crystal & space group & method & result \\
\hline
Cu3ZnO4 & Pm-3m, No. 221 & rVV10 & volume of the conventional unit cell (8 atoms) 78.96 Å³ \\
TlLiO2 & I41/amd, No. 141 & DFT (r2SCAN) & conventional cell volume 191.0 Å³; number of formula units Z 4 \\
RuMoV & P4/nmm, No. 129 & DFT (PBEsol) & volume of the conventional unit cell 83.65 Å³; number of atoms in the cell 6; volume per atom 13.94 Å³ \\
Th2N2H & P-3m1, No. 164 & DFT (r2SCAN) & unit cell volume 87.15 Å³; number of atoms in the cell 5; volume per atom 17.43 Å³ \\
ZrTi4C2Se & P-6m2, No. 187 & PET-MAD-S 1.6 (machine-learned potential) & unit cell volume (Z = 1) 117.4 Å³ \\
In3Pt2Sc & R3m, No. 160 & DFT (PBE) & unit cell volume (hexagonal axes) 404.9 Å³; number of formula units Z 3 \\
InZnPSe & R3m, No. 160 & BLYP & volume of the unit cell (hexagonal axes, 12 atoms) 324.6 Å³ \\
BeTiSi & P63/mmc, No. 194 & DFT (r2SCAN) & cell volume 75.48 Å³; number of atoms in the cell 6; volume per atom 12.58 Å³ \\
Cu3MoS4 & P-42m, No. 111 & SevenNet-0 (machine-learned potential) & cell volume V (Z = 1) 153.6 Å³; volume per atom 19.20 Å³ \\
WVTaC2 & R3m, No. 160 & DFT (PBEsol) & volume of the conventional unit cell (hexagonal axes) 168.8 Å³; number of formula units Z 3 \\
CuPtTiMg & F-43m, No. 216 & r2SCAN+SOC & unit cell volume (16 atoms) 239.6 Å³ \\
AuMgCuZn & F-43m & WC & cell volume 237.1 Å³; number of atoms in the cell 16 \\
Sr3Ba3S2Se4 & C2, No. 5 & SCAN+rVV10 & unit cell volume 772.0 Å³; number of formula units Z 2; volume per atom 32.17 Å³ \\
NbTa2C3 & C2/m & PET-OMAD-S (machine-learned potential) & conventional cell volume 131.7 Å³; number of formula units Z 2; volume per atom 10.97 Å³ \\
Zn4Se3Te & Cm, No. 8 & DFT (PBEsol) & cell volume V 379.5 Å³; number of formula units Z 2; volume per atom 23.72 Å³ \\
LiTaIrAl & F-43m & SCAN+rVV10 & volume of the conventional unit cell 224.2 Å³; number of atoms in the cell 16 \\
OsGe2 & C2/m, No. 12 & DFT (PBEsol) & unit-cell volume 186.2 Å³; number of formula units Z 4; volume per atom 15.52 Å³ \\
FeWN2 & P63/mmc & DFT (r2SCAN) & cell volume V 78.56 Å³; number of formula units Z 2 \\
Pd3Ca2Ge & R-3m, No. 166 & DFT (r2SCAN) & unit cell volume (hexagonal axes) 336.2 Å³; number of formula units Z 3; volume per atom 18.68 Å³ \\
Al4Cu & I4/mmm, No. 139 & DFT (PBEsol) & unit cell volume 149.5 Å³; number of formula units Z 2; volume per atom 14.95 Å³ \\
ordered Rb0.5Cs0.5ScS2 & P-6m2, No. 187 & DFT (r2SCAN) & unit cell volume 200.7 Å³; number of atoms in the cell 8 \\
MoWTiSi6 & Fmm2, No. 42 & DFT (PBEsol) & conventional cell volume (Z = 4) 485.2 Å³ \\
AlVNb6 & Pm-3, No. 200 & DFT (r2SCAN) & unit cell volume (8 atoms) 138.6 Å³; volume per atom 17.33 Å³ \\
VO2 & Fm-3m, No. 225 & vdW-DF2 & volume of the unit cell 113.0 Å³; number of formula units Z 4 \\